Calculated properties

With DD-RSH-CAM, we obtain for a substitutional vanadium impurity at the Sn site in K₄SnO₄ (P1̄) (remark: further charges may be stable) an ε(+/0) − E_v of 4.24 eV. With SevenNet-0 (machine-learned potential), we obtain for K₂PbGe₂Te₄ (C2/m) (remark: without LO-TO splitting) a highest phonon wavenumber at q = 0 (without LO–TO splitting) of 151 cm-1. Calculations on La2Pd2Au (Cmmm) with r²SCAN yield a spectral reflectance R(λ) at 450 nm of 39 %, a spectral reflectance R(λ) at 550 nm of 40 %, a spectral reflectance R(λ) at 633 nm of 46 % and a spectral reflectance R(λ) at 650 nm of 47 %. Calculations on BaAgAsSe₃ (P2₁/m) with GGA-PBEsol (remark: without LO-TO splitting) yield a highest phonon wavenumber at q = 0 (without LO–TO splitting) of 213 cm-1. Calculations on FeN (Pmmn) with r²SCAN yield a maximum spin moment within an atomic sphere of 3.13 Bohr magnetons. Calculations on a sheet of SbS2 (C2/m) (4 layers) with optB88-vdW yield an E_vac − E_VBM of 5.0 eV. Calculations on B2 MnZn (Pm3̄m) with r²SCAN (remark: metallic, and in good metals electrons carry most of the heat) yield a B/G of 2.51, a compressional wave velocity of 4.51 km s⁻¹, a v_t of 2.30 km s⁻¹, an average acoustic velocity of 2.58 km s⁻¹, a θ_Debye of 318 K and a minimal lattice thermal conductivity (k_min) of 0.87 W m⁻¹ K⁻¹. Calculations on SrCoO₆Br (P312) (-1% axial strain in the [0001] direction) with r²SCAN yield a lowest optical-branch frequency at the BZ center (negative for an imaginary mode) of 130.6 cm-1, a ⟨ε_∞⟩ of 5.123 and a directionally averaged long-wavelength refractive index of 2.263. With r2SCAN+rVV10, we obtain for RuAsP3 (P1) a magnetic moment per atom of 0.0 μ_B/atom. Calculations on BaMnTeO₆ (P312) with HSE yield a κ-weighted median phonon MFP (HSE06, BTE, 300 K) of 24.5 nm and a relative weight of the four-phonon channel in the scattering of phonons that carry heat, from HSE06-based Boltzmann transport at room temperature of 5.7 %. Calculations on Pt₃Ni₃GeSi₅ (P4mm) with HSE yield a D(E) averaged from about 0.4 eV below to about 0.4 eV above E_F of 0.219 states/eV per atom. Calculations on Fe7Pt (Im-3m) with r²SCAN yield a saturation magnetic polarisation J_s of 2.33 T and a spin polarization P at the Fermi energy of -24 %. With HSE, we obtain for HfPdAgSi2 (I-4m2) a lowest optical-branch frequency at the BZ center (negative for an imaginary mode) of 57.69 cm-1. With HSE06 + SOC, we obtain for valence-band holes in Sr₄Bi₂S (Cmce) a maximum PF/τ at room temperature of 3.3 ×10¹⁰ W/(m K² s), a maximum PF/τ at 600 K of 9.6 ×10¹⁰ W/(m K² s) and a maximum PF/τ at 900 K of 14 ×10¹⁰ W/(m K² s). Calculations on InAl4N3As2 (R3m) (on the lattice of InGa4N3As2) with MACE-MPA-0 (machine-learned potential) (remark: without LO-TO splitting) yield a highest phonon wavenumber at q = 0 (without LO–TO splitting) of 701 cm-1. With r²SCAN, we obtain for a He interstitial defect in Lu₂Sc₄WN₈ (Cm) a binding energy (BE) of one additional He atom of -0.53 eV, a partial atomic volume of a single added He atom of 1.6 Å³ and a total magnetic moment of the cell with one extra He atom relative to the pristine cell of 0.00 Bohr magnetons.